2H-WSe2 (space group P63/mmc), P on Se's site next to a vacancy of Se by r²SCAN => transition level above valence band (0/-1) 0.10 eV
amorphous Ta2O5, F interstitial defect (F_{i}), mean of the individual site values by r²SCAN (remark: the same calculation in HSE06 failed its lab check; a learned potential made the glass) => transition level above valence band (0/-1) 0.24 eV
ZnSeO3 (space group Pnma), F substitutional on O (FO), 8d site (0.19, 0.08, 0.37) by DD-RSH-CAM => transition level above valence band (+1/0) 3.18 eV, transition level below conduction band (+1/0) 3.14 eV, transition level above valence band (0/-1) 4.08 eV, transition level below conduction band (0/-1) 2.24 eV
alpha-quartz GeO2 (space group P3121), Al on Ge's site by HSE => transition level above valence band (+1/0) 0.51 eV, transition level below conduction band (+1/0) 4.95 eV, transition level above valence band (0/-1) 1.45 eV, transition level below conduction band (0/-1) 4.02 eV